Computed values

KNaTiF6 in F-43m by PET-MAD-S 1.6 (machine-learned potential) -> conventional cell volume (Z = 4) 554.7 Å³
AlTiRu2 in P4/mmm, #123 by DFT-r2SCAN -> volume of the unit cell (Z = 1) 55.40 Å³
ZnAg3O2 in P31m, #157 by DFT-r2SCAN -> cell volume (72 atoms) 1021 Å³
Mg2BaS3 in Immm, #71 by DFT-HSE06 -> unit cell volume 275.5 Å³, number of formula units Z 2
Mn3FeOs4 in Amm2 by DFT-r2SCAN -> conventional cell volume 211.8 Å³, number of formula units Z 2
FeCr3S6 in R-3 by DFT-PBE -> unit-cell volume (hexagonal axes) 478.5 Å³, number of formula units Z 3
PbRhLi7Si in Amm2, #38 by DFT-r2SCAN -> volume of the conventional unit cell 321.2 Å³, number of formula units Z 2
ZnHg3S3Te in Pm, #6 by DFT-HSE06 -> unit cell volume 212.4 Å³, number of formula units Z 1